Compound; Space group; Functional; Lowest zone-centre optic mode frequency (negative when imaginary) [cm-1]
HfAuGa; F-43m; DFT (LDA); 163.5